According to r2SCAN meta-GGA, a neutral C vacancy in La6Cu2C in P21/c (C-rich) has a unrelaxed formation energy of 0.80 eV.
At the r2SCAN meta-GGA level, a neutral Ca monovacancy (V_Ca) in AuCa2N in Cmcm (4c site (0, 0.28, 0.25), under Ca-rich conditions) shows a unrelaxed formation energy of 5.81 eV.
At the r2SCAN meta-GGA level, a neutral Sc monovacancy (V_Sc) in Ga16Ru7Sc6 in Fm-3m (μ_Sc at the Sc-rich limit) shows a unrelaxed formation energy of 2.98 eV and a change of net moment of 0.0 μB.
At the r2SCAN meta-GGA level, a neutral O monovacancy (V_O) in CuGaO2 in Pna21 (Wyckoff position 4a at (0.06, 0.6, 0.61), O-rich limit) shows a unrelaxed formation energy of 4.46 eV and a change of net moment of 0.0 μB.
According to r2SCAN meta-GGA, a neutral S vacancy in Zn3P2S8 in P-4n2 (site 8i at 0.03 0.24 0.37, S-rich) has a unrelaxed formation energy of 1.95 eV and a change of net moment of 0.0 μB.
According to r2SCAN meta-GGA, a neutral Ge vacancy in Y4SnGeN2 in P-6m2 (Ge-rich) (remark: Another defect let the crystal relax to a form that is 4 meV per atom lower, so the crystal may be unstable, though in a metal so small a gain may come from the sampling of k-points) has a unrelaxed formation energy of 1.98 eV.
At the r2SCAN+rVV10 level, a neutral Ti monovacancy (V_Ti) in GeTe6Ti in C2/m (μ_Ti at the Ti-rich limit) shows a unrelaxed formation energy of 5.10 eV and a change of net moment of 0.0 μB.
According to r2SCAN meta-GGA, a neutral Cu monovacancy (V_Cu) in CuS7SnY3 in P63 (μ_Cu at the Cu-rich limit) has a unrelaxed formation energy of 1.65 eV.
According to r2SCAN meta-GGA, a neutral Ni monovacancy (V_Ni) in LaNi2Si in R-3m (μ_Ni at the Ni-rich limit) has a unrelaxed formation energy of 1.31 eV and a change of net moment of 0.0 μB.
At the r2SCAN meta-GGA level, a neutral Cu vacancy in monoclinic wolframite-type CuWO4 in P2/c (Cu-rich) shows a unrelaxed formation energy of 4.41 eV.